Simulation summary

Q: What does r²SCAN+rVV10 give for ordered GaSn₀.₅Ge₀.₅S₃ (space group Fdd2)?
A: The density is 3.68 g/cm³.
In the lab, it shows a density of 3.651 g/cm³ (orthorhombic, calculated from X-ray cell).

Q: What does DFT (r2SCAN) give for Sr₃Au₄Al₄ (space group I4̄3m)?
A: The density is 7.46 g/cm³, the energy above competing phases is 2 meV/atom, the cohesive energy is 3.73 eV/atom and the states at Fermi level is 0.76 per eV per atom.

Q: What does r²SCAN+rVV10 give for amorphous Si₃₆.₄O₄₅.₂N₁₈.₄ (remark: a learned potential made the glass; the cells have voids)?
A: The density is 2.42 g/cm³.

Q: What does hybrid DFT (HSE06) give for SmBiO₃ (space group R3̄)?
A: The density is 8.24 g/cm³ and the energy above competing phases is 50 meV/atom.

Q: What does DFT (r2SCAN) give for CoCu₃Al₆ (space group P3m1)?
A: The density is 4.82 g/cm³, the energy above competing phases is -11 meV/atom, the cohesive energy is 4.11 eV/atom and the states at Fermi level is 0.17 per eV per atom.

Task: estimate the r²SCAN+U+rVV10 result for NaGdTi₁₆Ge₁₄O₄₈ (space group R3).
Answer: density 4.23 g/cm³ and energy above competing phases 130 meV/atom

Task: estimate the r²SCAN+rVV10 result for PtSnS₂ (space group C2/c).
Answer: density 7.47 g/cm³, energy above competing phases 92 meV/atom and cohesive energy 4.44 eV/atom

Task: estimate the DFT (r2SCAN) result for Mg₃Rh₂Cu (space group Cmmm).
Answer: density 6.410 g/cm³, mean distance to the nearest neighbour 2.645 Å, lattice constant a 4.296 Å, lattice constant b 12.91 Å, lattice constant c 3.198 Å and mean distance from the Rh site to its 14 nearest neighbours 2.859 Å

Task: estimate the DFT (r2SCAN) result for Nb (space group Fddd).
Answer: density 8.41 g/cm³
When Nb (bc cubic, Im-3m) is measured, the density is 8.57 g/cm³ (293 K).

Task: estimate the r²SCAN+rVV10 result for amorphous germanium-tellurium-selenium (19 at.% Ge, 54 at.% Te and 27 at.% Se) (remark: a learned potential made the glass).
Answer: density 5.061 g/cm³, Young's modulus 18.258 GPa, mean coordination 2.430, mean bond length 2.589 Å and formation energy -0.014 eV/atom

Task: estimate the DFT (r2SCAN) result for Ti₄Mn₃Pt (space group Pmmm).
Answer: density 8.27 g/cm³, cohesive energy 4.64 eV/atom and states at Fermi level 0.45 per eV per atom

Task: estimate the DFT (r2SCAN) result for Co₂₈Al₁₄Si₂₈C (space group P3) (NSP calculation).
Answer: density 5.54 g/cm³, cohesive energy 4.92 eV/atom and states at Fermi level 0.208 per eV per atom

Task: estimate the r²SCAN+rVV10 result for AgMg₂AlSe₄ (space group I4̄2m).
Answer: density 4.13 g/cm³, energy above competing phases 7 meV/atom and cohesive energy 3.75 eV/atom

Task: estimate the DFT (r2SCAN) result for Rb₂Cr₂O₇ (space group C2/c).
Answer: density 3.29 g/cm³, energy above competing phases -30 meV/atom and cohesive energy 4.61 eV/atom
In the lab, Rb2Cr2O7 (triclinic, P-1) shows a density of 3.125 g/cm³.

Q: What does r²SCAN+rVV10 give for amorphous Si₃₃.₆Ca₂.₅O₅₂.₄N₁₁.₅ (remark: a learned potential made the glass)?
A: The density is 2.44 g/cm³.

Q: What does DFT (r2SCAN) give for Ni₅Te₄ (space group Pmm2)?
A: The density is 7.77 g/cm³, the energy above competing phases is 0 meV/atom, the cohesive energy is 3.77 eV/atom and the states at Fermi level is 0.56 per eV per atom.